Computed values

When Hf2NbRu5B2 (space group P4/mbm) is calculated with r2SCAN meta-GGA, the elastic constant (C11) is 442 GPa, the elastic constant (C12) is 200 GPa, the elastic constant (C13) is 151 GPa, the elastic constant (C33) is 505 GPa, the elastic constant (C44) is 126 GPa and the elastic constant (C66) is 158 GPa.
We ran r2SCAN meta-GGA on Hg2Sr (space group Imma) and found that its colour CIELAB (L*) is 78, its colour CIELAB (a*) is 7, its colour CIELAB (b*) is 6 and its colour CIELAB (C*) is 9.
We ran HSE06 hybrid DFT on Np2ClF5 (space group Immm) and found that its computed band gap is 3.8 eV.
We ran HSE06 hybrid DFT on the 10H-SiC(11-20) surface (space group P3m1) (top layer SiC, then SiC, from the bulk band edges) and found that its surface ionization energy is 6.5 eV. Experiment gives SiC (cubic, F-43m) a surface ionisation energy of 7 eV (photoemission threshold).
We ran r2SCAN meta-GGA on a dilute solid solution of silicon in FeWB (space group Pnma) (remark: it replaces B) and found that its heat of solution at saturation is 1.19 eV and its change of volume is 7.1 Å³ per solute atom.
We ran r2SCAN meta-GGA on a dilute solid solution of yttrium in SnNiLa (space group Pnma) (remark: it replaces La) and found that its heat of solution at saturation is 0.39 eV and its change of volume is -4.5 Å³ per solute atom.
We ran r²SCAN+U shifted to the HSE06 gap on Mn2LiKSi4O12 (space group C2/m) and found that its onset of direct absorption at 1 per μm is 4.34 eV, its computed onset above band gap is 0.04 eV, its onset of direct absorption at 10 per μm is 5.85 eV, its direct absorption at 589 nm is 0.00 per μm and its efficiency of an ideal solar cell 0.5 μm thick by direct absorption is 0.0 %.
When C14H8Cl4N2OS (space group P-1) is calculated with r²SCAN+rVV10, the energy above hull is 272 meV/atom, the cohesive energy is 5.02 eV/atom and the density is 1.75 g/cm³.
We ran r2SCAN meta-GGA on PdCuBi2O6 (space group P21/c) and found that its nearest neighbours (Cu–O) is 1.94 Å, its nearest neighbours (Pd–O) is 2.01 Å and its nearest neighbours (Bi–O) is 2.28 Å.
We ran r2SCAN meta-GGA on Hf4AuSiC2 (space group P-6m2) (on the lattice of Ta4AuSiC2) and found that its density of states within about 0.2 eV of the Fermi level is 0.392 states/eV per atom.
When the (221) surface of SrPdSi (space group P213) is calculated with r2SCAN meta-GGA, the surface energy is 1.1 J/m2.
When PdRh4La6 (space group I-42m) is calculated with r2SCAN meta-GGA, the permittivity at 633 nm (ε1) is 2.1 and the permittivity at 633 nm (ε2) is 21.